## BaPdBr$_{6}$ (R-3, No. 148), element: Br
r2SCAN results
principal EFG component V$_{zz}$ at Br: 54.25 10²¹ V/m²
field-gradient asymmetry (V$_{xx}$ − V$_{yy}$)/V$_{zz}$ at the Br nucleus: 0.23
C$_{Q}$(⁷⁹Br): 404.9 MHz
ν$_{NQR}$(⁷⁹Br): 204.2 MHz